{"compound": "C18H14ClNO3", "space_group": "P21", "method": "r2SCAN+rVV10", "distance to the convex hull [meV/atom]": 234, "cohesive energy (E_coh) [eV per atom]": 5.21, "density ρ [g cm⁻³]": 1.51}
{"compound": "Pa-3 MgTe2(110) on Fm-3m NaCl(110), fit 2", "method": "r2SCAN+rVV10", "work of separation (WoS) [J/m2]": 0.389, "shortest interatomic distance across the interface [Å]": 2.42, "interfacial dipole [eV]": 1.51}
{"compound": "Bi2In4Ba3", "space_group": "C2/m, No. 12", "method": "r2SCAN+rVV10", "imaginary part of the dielectric constant due to interband transitions at 3 eV": 15, "imaginary part of the dielectric constant due to interband transitions at 5 eV": 4.8}
{"compound": "melt-quenched amorphous Si0.78Al0.14B0.08O1.519N0.247", "method": "r2SCAN+rVV10", "remark": "a learned potential made the glass", "density ρ [g cm⁻³]": 2.398, "E-modulus [GPa]": 86.776, "average coordination number of the cations": 3.936, "avg. bond length [Å]": 1.646, "formation energy per atom (E_form) [eV per atom]": -2.636}
{"compound": "ordered In0.4Ga0.6Sb", "space_group": "R3m, No. 160", "method": "hybrid DFT (HSE06)", "remark": "doubtful", "calculated smallest direct gap [eV]": 0.201, "experiment": "In0.4Ga0.6Sb (alloy, F-43m): band gap = 0.4 eV (polycrystal, 300 K, electrical and optical)"}
{"compound": "GaPt2Sc", "space_group": "P4/mmm, No. 123", "method": "hybrid DFT (HSE06)", "lowest zone-center optical phonon frequency (negative if imaginary) [cm⁻¹]": 89.09}
{"compound": "Au3Nb", "space_group": "P4/nmm, No. 129", "method": "DFT (LDA)", "calculated Eg [eV]": 0.00}
{"compound": "Rh3SrBAs", "space_group": "Cmcm, No. 63", "method": "DFT (r2SCAN)", "formation energy [eV per atom]": -0.60}
{"compound": "Cd4TeSeS2", "space_group": "I-42m, No. 121", "system": "Li incorporated on the Cd sublattice (Li_{Cd})", "method": "DD-RSH-CAM", "remark": "further charges may be stable", "(+1/-1) level relative to the valence band maximum [eV]": 0.30, "(+1/-1) level's depth below the conduction band minimum [eV]": 1.73}
{"compound": "Sb6SSe3Te5", "space_group": "Cm, No. 8", "system": "isolated sheet, number of layers: 2", "method": "r2SCAN+D3(BJ)", "cleaving energy [J/m2]": 0.31}
{"compound": "InScSr", "space_group": "P4/nmm, No. 129", "method": "DFT (r2SCAN)", "ratio of absorption cross-section to particle volume for a small sphere suspended in water at wavelengths of 400 to 700 nm [μm²/μm³]": 21, "ratio of absorption cross-section to particle volume for a small sphere suspended in water at wavelengths of 700 to 1350 nm [μm²/μm³]": 6.2}
{"compound": "YScIn2", "space_group": "Pmmm", "method": "DFT (r2SCAN)", "In 5p orbital occupancy per atom": 2.3, "barycentre of the filled part of the In 5p band referenced to the Fermi energy [eV]": -2.40}
{"compound": "calcium hydride bromide", "space_group": "Cmcm, No. 63", "method": "r2SCAN+rVV10", "me* along a [mₑ]": 0.58, "effective mass of electrons along the crystallographic c axis [mₑ]": 0.60}
{"compound": "Ni5Mn3", "space_group": "Cmmm, No. 65", "system": "under uniaxial strain of -2% in the [010] direction", "method": "MEAM (force field)", "remark": "doubtful: it relaxed to a cell whose proportions differ from the given one's by over 8%", "cell volume per atom [A^3/atom]": 11.4}
{"compound": "Ni(111)/Bi2O3(010)", "method": "r2SCAN+rVV10", "remark": "the interface didn't stay intact", "interlayer distance at the interface [Å]": 1.26}
{"compound": "GeSiSe3", "space_group": "P21/c", "method": "hybrid DFT (HSE06)", "calculated direct band gap [eV]": 1.95}
{"compound": "Rb2CmNb2O7", "space_group": "Cmcm, No. 63", "method": "DFT (r2SCAN)", "electric field gradient (EFG) Vzz at rubidium nuclei [×10²¹ V/m²]": 2.51, "ηQ(Rb)": 0.55, "magnitude of CQ(Rb) [MHz]": 8.09, "highest NQR transition frequency for Rb [MHz]": 4.24, "electric field gradient (EFG) Vzz at niobium nuclei [×10²¹ V/m²]": -3.24, "ηQ(Nb)": 0.39}
{"compound": "Au4Na4Rb3", "space_group": "Immm, No. 71", "method": "DFT (r2SCAN)", "Rb 4p orbital occupancy per atom": 6.0, "barycentre of the filled part of the Rb 4p band referenced to the Fermi energy [eV]": -12.66, "Au 5d orbital occupancy per atom": 9.9, "barycentre of the filled part of the Au 5d band referenced to the Fermi energy [eV]": -4.03}
{"compound": "NbPd6Ag", "space_group": "P4/mmm", "system": "(113) surface", "method": "DFT (r2SCAN)", "E_surf [J/m2]": 1.70}
{"compound": "Al2NiS4", "space_group": "Imma, No. 74", "method": "hybrid DFT (HSE06)", "high-frequency dielectric constant": 6.54, "refractive index n": 2.56, "birefringence δ": 0.042, "sub-bandgap reflectance": 0.192, "electronic polarizability volume [Å³ per formula unit]": 18.9}
{"compound": "In3ZrY12", "space_group": "P4/mmm, No. 123", "method": "DFT (r2SCAN)", "formation energy [eV per atom]": -0.21}
{"compound": "ordered Mg0.75Hg0.25Te", "space_group": "P-43m, No. 215", "system": "300 K", "method": "r2SCAN+rVV10", "third-order anharmonic force in classically sampled thermal configurations as a percent of the harmonic force": 24, "100 × τ_4ph⁻¹/τ_total⁻¹ for heat-carrying modes": 27, "percentage of κ_lat carried by phonon coherences": 4}
{"compound": "NaCaLaCl6", "space_group": "P-31c", "method": "r2SCAN+rVV10", "calculated Eg [eV]": 4.97}
{"compound": "kesterite-type ZnAg2GeSe4", "method": "r2SCAN + spin-orbit coupling", "remark": "The undoped crystal's own electrons and holes change the coefficient by 10 μV/K or more up to 10¹⁹ per cm³ at 900 K, and the second set's often at heavier doping and lower temperature too. Those values, of which some even have their sign reversed, hang on the gap, and on giving electrons and holes the same relaxation time. r2SCAN usually makes a gap too narrow. HSE06 gives these bands a gap of 1.23 eV", "undoped conductivity σ along lattice vector a divided by scattering time τ at 600 K [×10¹⁸ per Ω m s]": 0.0068, "undoped conductivity σ along lattice vector a divided by scattering time τ at 900 K [×10¹⁸ per Ω m s]": 0.11, "ratio of c-axis electrical conductivity to relaxation time at 600 K without doping [×10¹⁸ per Ω m s]": 0.0078, "ratio of c-axis electrical conductivity to relaxation time at 900 K without doping [×10¹⁸ per Ω m s]": 0.12}